| Crystal | Symmetry | Functional | Result |
|---|---|---|---|
| Ni6GaGe | P4/mmm | r2SCAN meta-GGA | occupation n_3d per Ni atom 8.8; occupied Ni 3d band center relative to the Fermi level -2.02 eV; occupation n_4s per Ga atom 1.3; occupied Ga 4s band center relative to the Fermi level -7.44 eV; occupation n_4p per Ga atom 2.5; occupied Ga 4p band center relative to the Fermi level -4.38 eV |
| tetragonal GaPtMg2Sr | I4mm | r2SCAN meta-GGA | occupation n_5d per Pt atom 9.4; occupied Pt 5d band center relative to the Fermi level -3.14 eV; occupation n_4s per Ga atom 1.6; occupied Ga 4s band center relative to the Fermi level -6.19 eV; occupation n_4p per Ga atom 3.1; occupied Ga 4p band center relative to the Fermi level -1.90 eV |
| orthorhombic In5Cu2Ba | Immm | r2SCAN meta-GGA | occupation n_5p per In atom 2.3; occupied In 5p band center relative to the Fermi level -3.19 eV |
| monoclinic UZnF6 | C2/m | r²SCAN+U | occupation n_2p per F atom 5.5; centroid of the occupied F 2p PDOS (E_VBM = 0) -4.99 eV |
| tetragonal CoPrSb2 | P4/nmm | r2SCAN meta-GGA | occupation n_5p per Sb atom 3.5; occupied Sb 5p band center relative to the Fermi level -3.15 eV |
| monoclinic Au4CuGe | C2/m | r2SCAN meta-GGA | occupation n_4p per Ge atom 2.9; occupied Ge 4p band center relative to the Fermi level -4.14 eV |
| tetragonal GaFePt2 | P4/mmm | r2SCAN meta-GGA | occupation n_4p per Ga atom 2.4; occupied Ga 4p band center relative to the Fermi level -4.84 eV |
| FrTcO4 | I41/amd | r2SCAN meta-GGA | occupation n_4d per Tc atom 4.2; centroid of the occupied Tc 4d PDOS (E_VBM = 0) -3.84 eV; occupation n_2p per O atom 4.7; centroid of the occupied O 2p PDOS (E_VBM = 0) -1.45 eV |
| orthorhombic BeCdSe2 | Pmc2_1 | r2SCAN meta-GGA | occupation n_4d per Cd atom 10; centroid of the occupied Cd 4d PDOS (E_VBM = 0) -8.18 eV; occupation n_4p per Se atom 4.8; centroid of the occupied Se 4p PDOS (E_VBM = 0) -2.58 eV |
| tetragonal Si3C | P-4m2 | r2SCAN meta-GGA | occupation n_3p per Si atom 2.6; occupied Si 3p band center relative to the Fermi level -4.85 eV; occupation n_2p per C atom 3.6; occupied C 2p band center relative to the Fermi level -5.13 eV |
| monoclinic RuAc3O8 | C2/m | r2SCAN meta-GGA | occupation n_2p per O atom 4.6; centroid of the occupied O 2p PDOS (E_VBM = 0) -2.24 eV |
| orthorhombic BiEuSr2Na3Sb2 | Amm2 | r²SCAN+rVV10 | occupation n_5d per Eu atom 1.4; occupation n_4f per Eu atom 7.0; centroid of the occupied Eu 4f PDOS (E_VBM = 0) -0.14 eV; occupation n_6s per Bi atom 1.7; centroid of the occupied Bi 6s PDOS (E_VBM = 0) -10.65 eV; occupation n_6p per Bi atom 4.6 |
| Ba2Cu2FeO6 | C2/m | r²SCAN+U | occupation n_5p per Ba atom 5.9; occupied Ba 5p band center relative to the Fermi level -11.43 eV; occupation n_3d per Cu atom 9.3; occupied Cu 3d band center relative to the Fermi level -3.95 eV; occupation n_3d per Fe atom 5.6; occupied Fe 3d band center relative to the Fermi level -5.96 eV |
| monoclinic BiNaK2Br6 | P2_1/c | r²SCAN+rVV10 | occupation n_3p per K atom 6.0; centroid of the occupied K 3p PDOS (E_VBM = 0) -11.84 eV; occupation n_6s per Bi atom 2.0; centroid of the occupied Bi 6s PDOS (E_VBM = 0) -9.07 eV; occupation n_6p per Bi atom 2.0; occupation n_4p per Br atom 5.6 |
| monoclinic Bi2RaO4 | C2/m | r²SCAN+rVV10 | occupation n_6s per Bi atom 1.6; centroid of the occupied Bi 6s PDOS (E_VBM = 0) -8.15 eV; occupation n_6p per Bi atom 1.6; centroid of the occupied Bi 6p PDOS (E_VBM = 0) -2.79 eV; occupation n_2p per O atom 5.1; centroid of the occupied O 2p PDOS (E_VBM = 0) -1.73 eV |
| B2 RuGa | Pm-3m | r2SCAN meta-GGA | occupation n_4d per Ru atom 7.5; occupied Ru 4d band center relative to the Fermi level -2.07 eV; occupation n_4s per Ga atom 0.9; occupied Ga 4s band center relative to the Fermi level -7.51 eV; occupation n_4p per Ga atom 2.0; occupied Ga 4p band center relative to the Fermi level -4.00 eV |
| Y4O(NO3)(OH)9 | P21 | r2SCAN meta-GGA | occupation n_2p per N atom 1.8; centroid of the occupied N 2p PDOS (E_VBM = 0) -7.82 eV; occupation n_1s per H atom 0.3; centroid of the occupied H 1s PDOS (E_VBM = 0) -5.02 eV; occupation n_4d per Y atom 1.1; centroid of the occupied Y 4d PDOS (E_VBM = 0) -2.33 eV |
| monoclinic lithium manganese sulfate | - | r²SCAN+U | occupation n_3d per Mn atom 5.2; centroid of the occupied Mn 3d PDOS (E_VBM = 0) -1.84 eV; occupation n_3p per S atom 1.2; centroid of the occupied S 3p PDOS (E_VBM = 0) -7.12 eV; occupation n_2p per O atom 5.0; centroid of the occupied O 2p PDOS (E_VBM = 0) -3.83 eV |
| monoclinic UCaTl2Se4 | P2/m | r²SCAN+rVV10 | occupation n_6s per Tl atom 1.9; centroid of the occupied Tl 6s PDOS (E_VBM = 0) -4.91 eV; occupation n_6p per Tl atom 0.9; occupation n_6d per U atom 2.4; occupation n_5f per U atom 2.9; centroid of the occupied U 5f PDOS (E_VBM = 0) -0.87 eV |
| monoclinic TiCu2Te3 | C2/m | r2SCAN meta-GGA | occupation n_5p per Te atom 4.5; occupied Te 5p band center relative to the Fermi level -3.30 eV |
| monoclinic C8H12N6NiO6 | P2_1/c | r²SCAN+rVV10 | occupation n_3d per Ni atom 8.3; centroid of the occupied Ni 3d PDOS (E_VBM = 0) -1.22 eV; occupation n_2p per C atom 2.4; centroid of the occupied C 2p PDOS (E_VBM = 0) -6.34 eV; occupation n_2p per O atom 4.8; centroid of the occupied O 2p PDOS (E_VBM = 0) -4.08 eV |
| LiTaO3 | P213 | r2SCAN meta-GGA | occupation n_5d per Ta atom 2.3; centroid of the occupied Ta 5d PDOS (E_VBM = 0) -3.72 eV; occupation n_2p per O atom 5.0; centroid of the occupied O 2p PDOS (E_VBM = 0) -2.25 eV |
| orthorhombic UO2(NO3)2·6H2O | Cmc2_1 | r²SCAN+rVV10 | occupation n_2p per N atom 1.8; centroid of the occupied N 2p PDOS (E_VBM = 0) -7.43 eV; occupation n_1s per H atom 0.4; centroid of the occupied H 1s PDOS (E_VBM = 0) -6.07 eV; occupation n_6d per U atom 1.7; centroid of the occupied U 6d PDOS (E_VBM = 0) -3.00 eV |
| triclinic SnK4SiSe6 | P1 | r²SCAN+rVV10 | occupation n_3p per K atom 6.0; centroid of the occupied K 3p PDOS (E_VBM = 0) -13.02 eV; occupation n_5s per Sn atom 1.2; centroid of the occupied Sn 5s PDOS (E_VBM = 0) -7.65 eV; occupation n_5p per Sn atom 2.1; occupation n_3p per Si atom 2.3 |
| monoclinic PbSr5Br12 | C2/m | r²SCAN+rVV10 | occupation n_6s per Pb atom 2.0; centroid of the occupied Pb 6s PDOS (E_VBM = 0) -6.21 eV; occupation n_6p per Pb atom 1.4; occupation n_4p per Br atom 5.7; centroid of the occupied Br 4p PDOS (E_VBM = 0) -1.46 eV |
| rhombohedral BSeF | R3m | r²SCAN+rVV10 | occupation n_2p per B atom 1.5; centroid of the occupied B 2p PDOS (E_VBM = 0) -4.68 eV; occupation n_4p per Se atom 4.0; centroid of the occupied Se 4p PDOS (E_VBM = 0) -2.90 eV; occupation n_2p per F atom 5.4; centroid of the occupied F 2p PDOS (E_VBM = 0) -5.93 eV |
| tetragonal Co8Mn | I4/mmm | r2SCAN meta-GGA | occupation n_3d per Mn atom 5.8; occupied Mn 3d band center relative to the Fermi level -2.38 eV; occupation n_3d per Co atom 7.8; occupied Co 3d band center relative to the Fermi level -2.80 eV |
| tetragonal AlHfY | P4/nmm | r2SCAN meta-GGA | occupation n_4d per Y atom 1.9; occupied Y 4d band center relative to the Fermi level -1.30 eV; occupation n_5d per Hf atom 3.0; occupied Hf 5d band center relative to the Fermi level -1.36 eV; occupation n_3p per Al atom 2.5; occupied Al 3p band center relative to the Fermi level -1.62 eV |
| monoclinic KFe2P2O8 | P2_1/c | r²SCAN+U | occupation n_3p per K atom 6.0; centroid of the occupied K 3p PDOS (E_VBM = 0) -12.97 eV; occupation n_3d per Fe atom 5.9; centroid of the occupied Fe 3d PDOS (E_VBM = 0) -5.25 eV; occupation n_3p per P atom 1.0; centroid of the occupied P 3p PDOS (E_VBM = 0) -6.64 eV |
| trigonal Ag2ZrP2O8 | P-3 | r2SCAN meta-GGA | occupation n_4d per Ag atom 9.9; centroid of the occupied Ag 4d PDOS (E_VBM = 0) -0.88 eV; occupation n_4d per Zr atom 1.7; centroid of the occupied Zr 4d PDOS (E_VBM = 0) -4.74 eV; occupation n_3p per P atom 1.1; centroid of the occupied P 3p PDOS (E_VBM = 0) -5.75 eV |
| tetragonal Bi2AgSc | P4/mmm | r2SCAN meta-GGA | occupation n_3d per Sc atom 1.9; occupied Sc 3d band center relative to the Fermi level -1.88 eV; occupation n_4d per Ag atom 9.8; occupied Ag 4d band center relative to the Fermi level -5.05 eV; occupation n_6s per Bi atom 1.8; occupied Bi 6s band center relative to the Fermi level -11.24 eV |
| monoclinic AuCs2F6 | C2/m | r2SCAN meta-GGA | occupation n_5p per Cs atom 6.0; centroid of the occupied Cs 5p PDOS (E_VBM = 0) -5.80 eV; occupation n_5d per Au atom 8.3; centroid of the occupied Au 5d PDOS (E_VBM = 0) -4.83 eV; occupation n_2p per F atom 5.6; centroid of the occupied F 2p PDOS (E_VBM = 0) -3.16 eV |